Within r2SCAN, WTaCaC (space group Amm2) is found to have a volume of the conventional unit cell of 3200 Å³ and a number of formula units Z of 40.